Sc$_4$FeAg$_3$ [P4/mmm] by r2SCAN meta-GGA => ΔE$_f$ -0.18 eV per atom
AgNbO$_3$ [Pbcm] by r2SCAN+D3 => ΔE$_f$ -2.08 eV per atom
Cr2Ni9Pd [P4/mmm] by r2SCAN meta-GGA => ΔE$_f$ 0.04 eV per atom
Ba$_2$La$_3$Pd$_9$P$_7$ [P$\bar{6}$] by r2SCAN+rVV10 => ΔE$_f$ -1.00 eV per atom
Ba$_2$GaO$_3$ [C2/m] by r2SCAN meta-GGA => ΔE$_f$ -2.41 eV per atom
C$_{12}$H$_{16}$CdN$_2$O$_{10}$ [P$\bar{1}$] by r2SCAN+rVV10 => ΔE$_f$ -0.63 eV per atom
GaBi$_3$SeTe$_5$ [Pm] by DFT-LDA (remark: doubtful: it includes the strain energy of another functional's geometry) => ΔE$_f$ -0.20 eV per atom
Fr3MnBr5 [I4/mcm] by r2SCAN+U+rVV10 => ΔE$_f$ -1.77 eV per atom
Fr2CuI5 [Fmmm] by r2SCAN+rVV10 => ΔE$_f$ -0.90 eV per atom
La6Sn3N2 [I4/mmm] by r2SCAN meta-GGA => ΔE$_f$ -1.16 eV per atom
Sr$_2$LaAu$_6$ [P6/mmm] by r2SCAN meta-GGA => ΔE$_f$ -0.81 eV per atom
In$_6$Ga$_3$Br$_{14}$ [P3] by r2SCAN+rVV10 => ΔE$_f$ -0.79 eV per atom
ZrNi$_2$P$_2$ [I4/mmm] by RPA@r2SCAN => ΔE$_f$ -0.82 eV per atom
Zr$_2$TiVN$_4$ [P3m1] by DFT (PBEsol) => ΔE$_f$ -1.58 eV per atom
La$_3$Ag$_2$Zn [P4/mmm] by r2SCAN meta-GGA => ΔE$_f$ -0.29 eV per atom
Mn$_2$Ni$_5$Ge [Pbam] by r2SCAN meta-GGA => ΔE$_f$ -0.27 eV per atom
Rh$_2$AlB$_2$ [I4/mmm] by r2SCAN meta-GGA => ΔE$_f$ -0.48 eV per atom
Cs$_2$BiSbS$_4$ [P3m1], 3/3 superlattice by r2SCAN+rVV10 (remark: doubtful: it includes the strain energy of another functional's geometry) => ΔE$_f$ -0.89 eV per atom
ordered In$_{0.5}$Ga$_{0.5}$Se [P2$_1$/m] by HSE06 hybrid DFT => ΔE$_f$ -0.53 eV per atom
CoRh$_2$Se$_2$S$_2$ [Imma] by BLYP (remark: doubtful: it includes the strain energy of another functional's geometry) => ΔE$_f$ -0.35 eV per atom
K$_3$Na$_3$CrBr$_8$ [C2/m] by r2SCAN+U+rVV10 => ΔE$_f$ -1.68 eV per atom
Sr$_2$YCoO$_5$ [P$\bar{1}$] by r2SCAN+U => ΔE$_f$ -2.82 eV per atom
CaZrNbIr2 [I-4m2] by r2SCAN meta-GGA => ΔE$_f$ -0.67 eV per atom
Rh$_4$SnBi$_4$Sb$_3$ [P1] by r2SCAN+rVV10 => ΔE$_f$ -0.35 eV per atom
Ba$_2$SrSi$_6$ [P6/mmm] by r2SCAN meta-GGA => ΔE$_f$ -0.37 eV per atom
ordered Al$_{0.5}$Ga$_{0.5}$ [Cm] by r2SCAN meta-GGA => ΔE$_f$ 0.12 eV per atom
IrPt [R$\bar{3}$m] by rev-vdW-DF2 (remark: doubtful: it includes the strain energy of another functional's geometry) => ΔE$_f$ 0.09 eV per atom
Cs$_2$SrBr$_2$Cl$_2$ [I4/mmm] by r2SCAN+rVV10 => ΔE$_f$ -2.41 eV per atom
Fr$_2$KGa$_3$F$_{12}$ [R$\bar{3}$m] by r2SCAN meta-GGA => ΔE$_f$ -3.02 eV per atom
GdCuTeS [P2$_1$/c] by r2SCAN meta-GGA => ΔE$_f$ -1.35 eV per atom
LiYMo2O8 [I-4] by HSE06 hybrid DFT => ΔE$_f$ -2.42 eV per atom
Cu$_6$ZnGa$_2$ [C2/m] by r2SCAN meta-GGA => ΔE$_f$ -0.08 eV per atom